Simulation summary

We ran r2SCAN+U+rVV10 on CsMnInI4 (P21/m) and found that its Curie–Weiss θ is -6.9 K. We ran r²SCAN on the Mössbauer hyperfine parameters of 193Ir in La6Ir3Te (P21/m) and found that its average isomer shift relative to Ir metal is 3.42 mm/s. We ran PBEsol on Zr4W (I4/m) (on the lattice of Ta4W) and found that its lowest ω_opt(Γ) (< 0 if imaginary) is 126.6 cm⁻¹. We ran r²SCAN on CaBiTi(PO4)3 (R3c) and found that its magnitude of the Bi quadrupole coupling constant is 52.5 MHz, its highest zero-field quadrupole resonance frequency of the Bi nuclei is 8.75 MHz, its principal component of the electric field gradient at the titanium site is -0.42 ×10²¹ V/m², its EFG asymmetry parameter η at the Ti site is 0.00, its magnitude of the Ti quadrupole coupling constant is 2.50 MHz and its highest zero-field quadrupole resonance frequency of the Ti nuclei is 0.536 MHz. We ran r²SCAN on BaCu3Sb2 (C2/m) and found that its n(Sb 5p) per atom summed over filled states is 4.3 and its DOS-weighted average of E − E_F over occupied Sb 5p states is -2.98 eV. When Cs2MgZnSb2 (Ibam) is calculated with r2SCAN+rVV10, the hull distance is 28 meV atom⁻¹, the cohesive energy E_c is 2.38 eV/atom, the density is 4.88 g/cm^3 and the DFT+SOC formation energy is -0.603 eV/atom. When copper(I) oxide (Cmcm) is calculated with r²SCAN, the ΔE_f is -0.4 eV/atom. In experiments on Cu2O (α), the formation enthalpy is -166.69 kJ/mol (298 K). When Sr2CuF6 (Pba2) is calculated with r2SCAN+U, the spontaneous magnetization is 0.087 T.